Within r²SCAN, CmCl3 (P63/m) (at 300 K) is found to have a 50% thermal conductivity accumulation frequency of 37 cm-1 and a 90% thermal conductivity accumulation frequency of 155 cm-1.
triclinic C₁₈H₁₈Bi₂Br₆S₄ (P1̄, #2) was studied in r2SCAN shifted to the HSE06 gap + spin-orbit coupling, where its calculated absorption onset energy minus bandgap equals 0.04 eV, its direct absorption edge (α = 10 μm⁻¹) equals 2.85 eV, its absorption coefficient at 589 nm from direct transitions equals 0.00 per μm and its ideal solar cell efficiency for a 0.5 μm thick absorber with direct absorption only equals 14.1 %.
Within HSE, a F substitutional on O in columbite-type MgNb₂O₆ (8d site (0.08, 0.12, 0.59)) is found to have a full width at half maximum of the emission band at 300 K for hole capture at charge 0 of 0.72 eV.
MgAl2Te4 (I-42m) was studied in r2SCAN+rVV10 shifted to the HSE06 gap, where its calculated absorption onset energy minus bandgap equals 0.16 eV, its direct absorption edge (α = 10 μm⁻¹) equals 3.43 eV, its absorption coefficient at 589 nm from direct transitions equals 0.00 per μm and its ideal solar cell efficiency for a 0.5 μm thick absorber with direct absorption only equals 13.1 %.